Calculated properties

formula	space group	theory	ω_upper/ω_lower of the lowest phonon gap (r2SCAN, 1 if none)	zero-point energy EZP from r2SCAN phonons [meV/atom]	r²SCAN-calculated S_vib at 298 K [J/(mol K)]
ZnRu2Se4S	Pca21	r²SCAN, harmonic	1	38.4	224.0
Al6B19O30N5	R3m	r²SCAN, harmonic	1	128.8	414